DFT results

Pt8Pd (I4/mmm), (110) surface, 17.6 Å film | hybrid DFT (HSE06) | D(E) averaged from about 0.2 eV below to about 0.2 eV above EF: 1.219 states/eV per atom
Zn2Au3Ta (P4/mmm, tetragonal), at the lattice parameters of TaCu3Zn2 | DFT-PBEsol | D(E) averaged from about 0.2 eV below to about 0.2 eV above EF: 0.330 states/eV per atom | ħω_p (directional average): 7.495 eV | basal-plane Drude plasma energy ħω_p: 8.379 eV | c-axis Drude plasma frequency: 5.301 eV | product of resistivity and electron mean free path, averaged over directions: 8.563 10⁻¹⁶ Ω m² | product of resistivity and electron mean free path in the ab plane: 6.832 10⁻¹⁶ Ω m²
VGe2 (vanadium digermanide) (I4/mmm, tetragonal) | SCAN | D(E) averaged from about 0.2 eV below to about 0.2 eV above EF: 0.419 states/eV per atom | mean carrier speed at the Fermi energy: 5.072 10⁵ m/s
PtFe4Mn4 (I4/mmm, tetragonal) | DFT-PBEsol | D(E) averaged from about 0.2 eV below to about 0.2 eV above EF: 1.332 states/eV per atom | spin polarization around the Fermi energy: 31.51 % | maximum local spin moment: 2.142 μ_B